crystal; symmetry; case; theory; remark; Seebeck coefficient at 300 K (doping 1e+18 per cm³) [μV/K]; Seebeck coefficient at 300 K (doping 1e+19 per cm³) [μV/K]; Seebeck coefficient at 300 K (doping 1e+20 per cm³) [μV/K]; Seebeck coefficient at 300 K (doping 1e+21 per cm³) [μV/K]
hexagonal calcium hydride; -; conduction electrons; r2SCAN + spin-orbit coupling; The undoped crystal's own electrons and holes change the coefficient by 10 μV/K or more up to 10¹⁸ per cm³ at 900 K, and the second set's often at heavier doping and lower temperature too. Those values hang on the gap, and on giving electrons and holes the same relaxation time. r2SCAN usually makes a gap too narrow. HSE06 gives these bands a gap of 1.50 eV; -531; -334; -152; -41
orthorhombic GaSbS3; Pnma, no. 62; positive charge carriers (holes); r2SCAN + spin-orbit coupling; -; 676; 478; 281; 97
rhombohedral KYTe2; R-3m, no. 166; positive charge carriers (holes); r2SCAN + spin-orbit coupling; -; 400; 212; 77; 25
TiRuRhAl; F-43m; electrons; r2SCAN + spin-orbit coupling; The undoped crystal's own electrons and holes change the coefficient by 10 μV/K or more up to 10¹⁹ per cm³ at 300 K, up to 10²⁰ at 600 K and up to 10²¹ at 900 K, and the second set's often at heavier doping and lower temperature too. Those values hang on the gap, and on giving electrons and holes the same relaxation time. HSE06 gives these bands a gap of 0.45 eV; -59; -156; -216; -55